[HSE06] amorphous Al40O60, P substituting for O, averaged over sites (remark: this method failed its lab check; a learned potential made the glass): effective electron–electron correlation energy U (charge state 0) = 0.26 eV
[HSE06] amorphous Zr18.18Al18.18O63.64, interstitial Co, averaged over sites (remark: this method failed its lab check; a learned potential made the glass): effective electron–electron correlation energy U (charge state +2) = 2.30 eV, effective electron–electron correlation energy U (charge state +1) = 1.00 eV
[HSE06] amorphous Sc2O3, interstitial O, mean over sites (remark: this method failed its lab check; a learned potential made the glass): effective electron–electron correlation energy U (charge state 0) = 1.48 eV, effective electron–electron correlation energy U (charge state -1) = -0.95 eV
[HSE06] amorphous LaAlO3, N on O's site, mean over sites (remark: this method failed its lab check; a learned potential made the glass): effective electron–electron correlation energy U (charge state 0) = 0.05 eV
[HSE06] amorphous SiO2, As on Si's site, mean over sites (remark: this method failed its lab check; a learned potential made the glass; HSE06 spreads holes too much in silica): effective electron–electron correlation energy U (charge state 0) = 0.04 eV
[HSE06] amorphous La2Si2O7, Fe on Si's site, mean over sites (remark: this method failed its lab check; a learned potential made the glass; only 3 of 6 sites gave a value): effective electron–electron correlation energy U (charge state 0) = 0.86 eV
[HSE06] amorphous Al25Si12.5O62.5, W substituting for Al, averaged over sites (remark: this method failed its lab check; a learned potential made the glass; HSE06 spreads holes too much in silica): effective electron–electron correlation energy U (charge state +1) = 1.24 eV, effective electron–electron correlation energy U (charge state 0) = 0.74 eV
[HSE06] amorphous Hf2Si2O5N2, interstitial O, mean over sites (remark: this method failed its lab check in oxides; a learned potential made the glass): effective electron–electron correlation energy U (charge state 0) = 1.46 eV, effective electron–electron correlation energy U (charge state -1) = -0.97 eV
[HSE06] amorphous Ti33.33O66.67, Cu substituting for Ti, averaged over sites (remark: this method failed its lab check; a learned potential made the glass): effective electron–electron correlation energy U (charge state -2) = 2.30 eV
[HSE06] amorphous Al28.57Mg14.29O57.14, N substituting for O, averaged over sites (remark: this method failed its lab check; a learned potential made the glass): effective electron–electron correlation energy U (charge state 0) = 0.34 eV